Simulation summary

Crystal	Space group	Theory	Remark	Result
InS	R-3m	r²SCAN	-	total magnetic moment per formula unit 0.00 μ_B
AgCu4ZnO8	Cm	r²SCAN	the magnetic order is undecided	net moment 6.94 μB/formula unit